DFT results

crystal, symmetry, case, theory, remark, result
tetragonal AgCuZnSiTe4, I-4, missing silver atom (VAg), DD-RSH-CAM, -, E(0/−1) - E_VBM 0.04 eV; E_CBM - E(0/−1) 1.13 eV
wurtzite CdSe, P63mc, "yttrium incorporated on the cadmium sublattice (YCd), in the growth environment that most promotes this defect", r2SCAN+rVV10 with HSE06 band edges, further charges may be stable, formation energy with the Fermi level at midgap 0.28 eV
monoclinic Sr2CaMgSe4, P2/m, mobile holes (h⁺), HSE06 with spin–orbit coupling, -, "Seebeck coefficient (1e+18 cm⁻³ doping, 600 K) 576 μV/K; Seebeck coefficient (1e+19 cm⁻³ doping, 600 K) 380 μV/K; Seebeck coefficient (1e+20 cm⁻³ doping, 600 K) 198 μV/K; Seebeck coefficient (1e+21 cm⁻³ doping, 600 K) 70 μV/K"
IrSiS, P21, -, r2SCAN, -, compression modulus 177 GPa
orthorhombic K2TiRuO6, Amm2, -, PBEsol, -, heat of formation -1.8 eV/atom
powellite (CaMoO4), -, "(001) slab, 5.7 Å slab", LDA, -, surface formation energy 0.7 J/m2
2H-TaSe2, -, [1-100] axis strained uniaxially by -0.8%, HSE06+D3(BJ), -, frequency of the lowest Γ-point optical mode (negative values denote imaginary frequencies) 22.13 cm-1
Cmcm HfSi2(001) on Pnma ScAlO3(001), -, -, r2SCAN+rVV10 with HSE06 band edges, this method failed a lab check: a barrier's change between two metals on one substrate, barrier height ΦBn 2.09 eV; barrier height ΦBp 4.45 eV
monoclinic Ga6PAs5(100), C2, 6.0 Å slab, HSE06, -, theoretical Eg 0.9 eV
monoclinic Ge4Sn2SiC, Pm, -, r2SCAN, -, density of states N(E) averaged over approximately EF ± 0.4 eV 0.184 states/eV per atom; ω_max(Γ) of the simulation cell 520.3 cm-1; ΔH_mix relative to Ge4Si3C (Pm) and Ge4Sn3C (Pm) 85.09 meV atom⁻¹
tetragonal Co2RhPd2, I4/mmm, -, r2SCAN, -, calculated density 10.77 g/cm3; cohesive energy of the solid 4.62 eV/atom; electronic density of states at the Fermi level N(EF) 0.79 per eV per atom
U2MnC3, Immm, -, r2SCAN, -, maximum ρλ over the transport axes 86.9 ×10⁻¹⁶ Ω m²
tetragonal PdF4, I41md, -, BLYP, -, theoretical Eg 0.6 eV
cubic MnCoPtZn, F-43m, -, r2SCAN with spin–orbit coupling, -, orbital magnetic moment of cobalt with spins along [1 −1 1] 0.038 μ_B; orbital magnetic moment of platinum with spins along [110] 0.013 μ_B
Ruddlesden-Popper Sr2MnO4, -, biaxially strained by +2.4% in the (100) plane, HSE06, not the ground state, theoretical Eg 1.1 eV
trigonal Mg2Hg4SSe5, P3m1, biaxially strained by -3% in the (0001) plane, SevenNet-l3i5 (machine-learned potential), -, volume per atom 28 Å³/atom
Cu2HgGeSe2Te2, Fmm2, "(110) surface, 14.9 Å film", HSE12, -, surface IP 5.0 eV
monoclinic YPdGe3, P2/m, -, r2SCAN, -, heat of formation -0.6 eV/atom
monoclinic LiMgAl3H12, P21/c, -, r2SCAN, -, elastic stiffness constant C46 -0.6 GPa
BiSbTe3, P2/m, -, r2SCAN with spin–orbit coupling, "The undoped crystal's own electrons and holes change the coefficient by 10 μV/K or more up to 10¹⁹ per cm³ at 300 K, up to 10²⁰ at 600 K and up to 10²⁰ at 900 K, and the second set's often at heavier doping and lower temperature too. Those values hang on the gap, and on giving electrons and holes the same relaxation time. r2SCAN usually makes a gap too narrow. HSE06 gives these bands a gap of 0.12 eV", 300 K thermoelectric power (TEP) without doping 86 μV/K; 600 K thermoelectric power (TEP) without doping 45 μV/K; 900 K thermoelectric power (TEP) without doping 27 μV/K
monoclinic Ir2Ga, P2/m, -, r2SCAN, -, elastic stiffness constant C11 446 GPa; elastic stiffness constant C12 175 GPa; elastic stiffness constant C13 204 GPa; elastic stiffness constant C22 508 GPa; elastic stiffness constant C23 176 GPa; elastic stiffness constant C33 500 GPa
orthorhombic YbFeB4, Pbam, -, r2SCAN, "One compound that might be among its lowest competing phases, Yb2FeB6 (structure by analogy, space group Pbam, with 36 atoms in its primitive cell), went uncalculated, so the energy above the hull may be too low", energy above hull (E_hull) 0.0 meV atom⁻¹
monoclinic FeRh2Ir, Cm, -, r2SCAN, -, volume per atom 14 Å³/atom
monoclinic Sr2ScTaS6, P21/c, -, r2SCAN, -, elastic stiffness constant C46 -0.5 GPa